When In2Ga2S3Se [R3m] is calculated with rVV10, the C13 is 14.20 GPa, the C33 is 42.17 GPa, the C44 is 9.10 GPa and the Poisson's ratio (Hill) is 0.282.
When tetragonal MgPd7Sb2 [I4/mmm] is calculated with r2SCAN meta-GGA, the elastic stiffness constant C11 is 166 GPa, the elastic stiffness constant C12 is 117 GPa, the elastic stiffness constant C13 is 121 GPa, the elastic stiffness constant C33 is 176 GPa, the elastic stiffness constant C44 is 58.9 GPa and the elastic stiffness constant C66 is 61.5 GPa.